First-principles data

monoclinic Mg4Zn7 was studied in r2SCAN, where its electrons per atom (filled shells, Zn 3d) equals 10 and its band centre from the Fermi level (filled shells, Zn 3d) equals -7.96 eV.

A W antisite on the Sn site (W_{Sn}) in Cu6SnWSe8 (space group F-43m, cubic) (at the defect's most favorable μ limit) was studied in r2SCAN with HSE06 band edges (remark: further charges may be stable), where its formation energy with Fermi level at valence band top (charge +2) equals 0.00 eV, its formation energy with Fermi level at valence band top (charge +1) equals 0.54 eV and its formation energy with Fermi level at valence band top (charge 0) equals 1.32 eV.

Within r2SCAN, K16Na16SiO3(TeO3)15 (space group P3, trigonal) is found to have a formation energy of -1.63 eV/atom.

Rb2RaU2O7 (space group I4/mmm, tetragonal) was studied in r2SCAN+U, where its energy above hull equals 0.0 meV/atom and its density equals 7.36 g/cm³.

Within r2SCAN+rVV10, ZnIn2F4 (space group P21/m, monoclinic) is found to have a field gradient Vzz (Zn) of 5.60 ×10²¹ V/m², a field gradient's asymmetry (Zn) of 0.86, a quadrupole coupling size (Zn) of 16.5 MHz and a highest NQR line (Zn) of 4.47 MHz.

RbIn2TiCl6 (space group R3, rhombohedral) (under biaxial strain of -1.5% in the (0001) plane) was studied in HSE06 (remark: doubtful: the run may have ended in a false, metastable or unconverged electronic or spin state), where its computed band gap equals 0.00 eV.

Within r2SCAN+rVV10, NaPu5Br12 (space group C2/m, monoclinic) is found to have a magnetisation of 0.56 T and a spin polarisation at Fermi level of 100 %.

Within PBEsol, TaNbNi2 (space group P4/mmm) is found to have a density of states within about 0.2 eV of the Fermi level of 0.972 states/eV per atom, a mean Fermi velocity of 3.909 10⁵ m/s, a shear modulus (Hill average) of 53.66 GPa, a Young's modulus (Hill average) of 148.8 GPa, an elastic constant C11 of 315.1 GPa and an elastic constant C12 of 154.7 GPa.